Calculated properties

| Compound | Symmetry | Theory | D(E$_F$) [per eV per atom] |
|---|---|---|---|
| Ti$_4$PdZn | P4/mmm | r2SCAN | 0.70 |
| Ti$_3$MnB$_4$ | Pmmm | r2SCAN | 0.25 |
| SrCuNpSe$_4$ | P2$_1$/m | r2SCAN | 0.40 |
| ZrTaNb$_2$Co$_2$ | Fmm2 | r2SCAN | 0.94 |
| La$_2$Ru$_4$Ge$_3$P | P4mm | r2SCAN | 0.39 |
| HfNiCuAl | P-6m2 | r2SCAN | 0.60 |
| La$_3$Ni$_3$Bi$_4$ | I-43d | r2SCAN | 0.94 |
| HfNb$_2$Te$_4$Se$_2$ | P3m1 | r²SCAN+rVV10 | 0.23 |
| Ti$_2$V$_2$Ir | I4/mmm | r2SCAN | 0.80 |
| Sc3GaO | Pm-3m | r2SCAN | 0.58 |
| InSn2Te4 | I-42d | r²SCAN+rVV10 | 0.29 |
| La$_2$Rh$_3$Ir | R-3m | r2SCAN | 0.39 |